α-Al2O3 (space group R-3c), Ge on Al's site next to Ge on Al's site by hybrid DFT (HSE06) -> E_bind for Ge_Al (q = +1) + Ge_Al (q = +1) → (Ge_Al-Ge_Al) (q = +2) (isolated defects minus complex) -0.42 eV, E_bind for Ge_Al (q = -1) + Ge_Al (q = +1) → (Ge_Al-Ge_Al) (q = 0) (isolated defects minus complex) 0.67 eV, E_bind for Ge_Al (q = -1) + Ge_Al (q = -1) → (Ge_Al-Ge_Al) (q = -2) (isolated defects minus complex) -0.24 eV
monoclinic zirconium oxide, Mg substituting for Zr adjacent to La substituting for Zr by hybrid DFT (HSE06) (remark: the host may rearrange around La_Zr–Mg_Zr(-1)) -> E_bind for La_Zr (q = -1) + Mg_Zr (q = 0) → (La_Zr-Mg_Zr) (q = -1) (isolated defects minus complex) 0.86 eV
monoclinic gallia, O vacancy adjacent to C substituting for O by PBE0 (remark: the host may rearrange around C_O–v_O(+4); the host may rearrange around C_O(+2)) -> E_bind for C_O (q = +2) + Vac_O (q = +2) → (C_O-Vac_O) (q = +4) (isolated defects minus complex) -0.61 eV
zinc-blende SiGe (space group F-43m), vacancy of Ge next to a vacancy of Si, an ordered alloy by hybrid DFT (HSE06) (remark: v_Ge–v_Si can rearrange into a lower defect; v_Ge(-2) can rearrange into a lower defect) -> E_bind for Vac_Ge (q = -2) + Vac_Si (q = -1) → (Vac_Ge-Vac_Si) (q = -3) (isolated defects minus complex) 1.57 eV
CuAu-I ordered GaInAs2, As vacancy adjacent to Si substituting for In, ordered alloy by hybrid DFT (HSE06) -> E_bind for Fermi level at the valence band maximum (isolated defects minus complex) -0.72 eV, E_bind for Fermi level in the middle of the gap (isolated defects minus complex) -0.72 eV
zincite (zinc monoxide), Si substituting for Zn adjacent to Mg substituting for Zn by hybrid DFT (HSE06) -> E_bind for Mg_Zn (q = 0) + Si_Zn (q = +2) → (Mg_Zn-Si_Zn) (q = +2) (isolated defects minus complex) -0.01 eV
α-quartz silicon(IV) oxide, K at an interstitial site adjacent to S substituting for O by hybrid DFT (HSE06) (remark: the host may rearrange around S_O–K_i(0)) -> E_bind for neutral defects (isolated defects minus complex) 0.39 eV
wurtzite aluminium nitride (space group P6_3mc), Y substituting for Al adjacent to Li substituting for Al by PBE0 (remark: the host may rearrange around Li_Al–Y_Al(+1)) -> E_bind for Li_Al (q = +1) + Y_Al (q = 0) → (Li_Al-Y_Al) (q = +1) (isolated defects minus complex) 0.98 eV
InGaZnO4 (space group P2/m), N on O's site next to a vacancy of Zn, an ordered alloy by DFT (r2SCAN) (remark: the host may rearrange around N_O–v_Zn(+1); N_O–v_Zn can rearrange into a lower defect; the host may rearrange around v_Zn(+1); a lower state of v_Zn(+1) may be missing) -> E_bind for N_O (q = 0) + Vac_Zn (q = +1) → (N_O-Vac_Zn) (q = +1) (isolated defects minus complex) 3.14 eV
4H-SiC (space group P63mc), Sc on Si's site next to vanadium (V, which isn't a vacancy) on Si's site by DFT (r2SCAN) -> E_bind for Sc_Si (q = 0) + V_Si (q = +1) → (Sc_Si-V_Si) (q = +1) (isolated defects minus complex) 0.39 eV, E_bind for Sc_Si (q = -1) + V_Si (q = +1) → (Sc_Si-V_Si) (q = 0) (isolated defects minus complex) 0.80 eV, E_bind for Sc_Si (q = -1) + V_Si (q = 0) → (Sc_Si-V_Si) (q = -1) (isolated defects minus complex) 0.29 eV, E_bind for Sc_Si (q = -1) + V_Si (q = -1) → (Sc_Si-V_Si) (q = -2) (isolated defects minus complex) -0.42 eV
diamond cubic elemental silicon (space group Fd-3m), H at an interstitial site adjacent to Zn at a substitutional site by hybrid DFT (HSE06) -> E_bind for Fermi level at the valence band maximum (isolated defects minus complex) 1.10 eV, E_bind for Fermi level in the middle of the gap (isolated defects minus complex) 1.74 eV, E_bind for Fermi level at the conduction band minimum (isolated defects minus complex) 1.10 eV, E_bind for neutral defects (isolated defects minus complex) 2.05 eV
hafnium zirconate (space group Pc), W substituting for Hf adjacent to La substituting for Hf, ordered alloy by PBE0 (remark: some electrons of La_Hf–W_Hf(-5) may be the host's own; La_Hf–W_Hf(-5) may not be converged; some electrons of W_Hf(-4) may be the host's own) -> E_bind for La_Hf (q = -1) + W_Hf (q = -4) → (La_Hf-W_Hf) (q = -5) (isolated defects minus complex) 0.05 eV
rhombohedral LaAlO3 (space group R-3c), N on O's site next to a vacancy of O by hybrid DFT (HSE06) (remark: N_O–v_O(+6) may not be converged) -> E_bind for N_O (q = +4) + Vac_O (q = +2) → (N_O-Vac_O) (q = +6) (isolated defects minus complex) -0.49 eV
zinc-blende indium monophosphide, Cd substituting for In adjacent to Be substituting for In by hybrid DFT (HSE06) -> E_bind for Fermi level in the middle of the gap (isolated defects minus complex) -0.27 eV, E_bind for Fermi level at the conduction band minimum (isolated defects minus complex) -0.27 eV
alpha-gallium mononitride, Li at an interstitial site adjacent to Mn substituting for Ga by hybrid DFT (HSE06) -> E_bind for Mn_Ga (q = +1) + Li_i (q = +1) → (Mn_Ga-Li_i) (q = +2) (isolated defects minus complex) -0.26 eV, E_bind for Mn_Ga (q = 0) + Li_i (q = +1) → (Mn_Ga-Li_i) (q = +1) (isolated defects minus complex) 0.14 eV, E_bind for Mn_Ga (q = -1) + Li_i (q = +1) → (Mn_Ga-Li_i) (q = 0) (isolated defects minus complex) 0.64 eV
diamond (carbon), Si at a substitutional site adjacent to S at a substitutional site by DFT (r2SCAN) -> E_bind for S_C (q = +2) + Si_C (q = 0) → (S_C-Si_C) (q = +2) (isolated defects minus complex) -0.55 eV, E_bind for S_C (q = +1) + Si_C (q = 0) → (S_C-Si_C) (q = +1) (isolated defects minus complex) -0.65 eV, E_bind for S_C (q = 0) + Si_C (q = 0) → (S_C-Si_C) (q = 0) (isolated defects minus complex) -0.24 eV, E_bind for S_C (q = -1) + Si_C (q = 0) → (S_C-Si_C) (q = -1) (isolated defects minus complex) -0.14 eV
sinoite (disilicon dinitride oxide), H at an interstitial site adjacent to an O vacancy by hybrid DFT (HSE06) (remark: v_O–H_i(+3) is lower with its parts further apart) -> E_bind for Vac_O (q = +2) + H_i (q = +1) → (Vac_O-H_i) (q = +3) (isolated defects minus complex) -1.81 eV
hafnon (hafnium(IV) silicate), Y substituting for Hf adjacent to a Si-on-Hf antisite by hybrid DFT (HSE06) -> E_bind for Fermi level in the middle of the gap (isolated defects minus complex) 0.11 eV, E_bind for Fermi level at the conduction band minimum (isolated defects minus complex) -0.39 eV, E_bind for neutral defects (isolated defects minus complex) 0.94 eV
baddeleyite-type hafnium dioxide, Sc substituting for Hf adjacent to Ba substituting for Hf by DFT (r2SCAN) -> E_bind for Ba_Hf (q = -2) + Sc_Hf (q = -1) → (Ba_Hf-Sc_Hf) (q = -3) (isolated defects minus complex) -0.20 eV
zinc-blende gallium monoarsenide (space group F-43m), H at an interstitial site adjacent to Te substituting for As by DFT (r2SCAN) -> E_bind for Te_As (q = +1) + H_i (q = +1) → (Te_As-H_i) (q = +2) (isolated defects minus complex) -0.38 eV, E_bind for Te_As (q = +1) + H_i (q = -1) → (Te_As-H_i) (q = 0) (isolated defects minus complex) 0.77 eV
wurtzite beryllium monoxide (space group P6_3mc), H at an interstitial site adjacent to H at an interstitial site by DFT (r2SCAN) -> E_bind for H_i (q = +1) + H_i (q = +1) → (H_i-H_i) (q = +2) (isolated defects minus complex) -0.52 eV, E_bind for H_i (q = -1) + H_i (q = +1) → (H_i-H_i) (q = 0) (isolated defects minus complex) 2.62 eV, E_bind for H_i (q = -1) + H_i (q = -1) → (H_i-H_i) (q = -2) (isolated defects minus complex) -0.31 eV
cubic yttrium(III) oxide, H at an interstitial site adjacent to F substituting for O by PBE0 -> E_bind for F_O (q = +1) + H_i (q = +1) → (F_O-H_i) (q = +2) (isolated defects minus complex) -0.25 eV, E_bind for F_O (q = +1) + H_i (q = -1) → (F_O-H_i) (q = 0) (isolated defects minus complex) 0.42 eV, E_bind for F_O (q = 0) + H_i (q = -1) → (F_O-H_i) (q = -1) (isolated defects minus complex) 0.15 eV, E_bind for F_O (q = -1) + H_i (q = -1) → (F_O-H_i) (q = -2) (isolated defects minus complex) -0.28 eV
2H-molybdenum(IV) sulfide, H at an interstitial site adjacent to Cl substituting for S by hybrid DFT (HSE06) -> E_bind for Cl_S (q = +1) + H_i (q = +1) → (Cl_S-H_i) (q = +2) (isolated defects minus complex) -0.18 eV, E_bind for Cl_S (q = 0) + H_i (q = 0) → (Cl_S-H_i) (q = 0) (isolated defects minus complex) 0.54 eV, E_bind for Cl_S (q = 0) + H_i (q = -1) → (Cl_S-H_i) (q = -1) (isolated defects minus complex) 0.55 eV
zinc-blende GaSb (space group F-43m), Te on Sb's site next to a vacancy of Ga by hybrid DFT (HSE06) -> E_bind for Te_Sb (q = +1) + Vac_Ga (q = -1) → (Te_Sb-Vac_Ga) (q = 0) (isolated defects minus complex) 0.71 eV, E_bind for Te_Sb (q = +1) + Vac_Ga (q = -2) → (Te_Sb-Vac_Ga) (q = -1) (isolated defects minus complex) 0.93 eV, E_bind for Te_Sb (q = +1) + Vac_Ga (q = -3) → (Te_Sb-Vac_Ga) (q = -2) (isolated defects minus complex) 1.08 eV
rutile SnO2 (space group P42/mnm), Nb on Sn's site next to Zn on Sn's site by hybrid DFT (HSE06) (remark: the host may rearrange around Zn_Sn(+2)) -> E_bind for Fermi level at the valence band maximum (isolated defects minus complex) 0.06 eV
cubic Sc2O3 (space group Ia-3), Al on Sc's site next to N on O's site by DFT (r2SCAN) (remark: the host may rearrange around Al_Sc–N_O(+3)) -> E_bind for Al_Sc (q = 0) + N_O (q = +3) → (Al_Sc-N_O) (q = +3) (isolated defects minus complex) 0.84 eV
diamond-cubic germanium (space group Fd-3m), N–vacancy pair by DFT (r2SCAN) -> E_bind for N_Ge (q = +1) + Vac_Ge (q = -1) → (N_Ge-Vac_Ge) (q = 0) (isolated defects minus complex) 1.59 eV, E_bind for N_Ge (q = 0) + Vac_Ge (q = -1) → (N_Ge-Vac_Ge) (q = -1) (isolated defects minus complex) 1.61 eV, E_bind for N_Ge (q = 0) + Vac_Ge (q = -2) → (N_Ge-Vac_Ge) (q = -2) (isolated defects minus complex) 1.59 eV, E_bind for N_Ge (q = -1) + Vac_Ge (q = -2) → (N_Ge-Vac_Ge) (q = -3) (isolated defects minus complex) 1.36 eV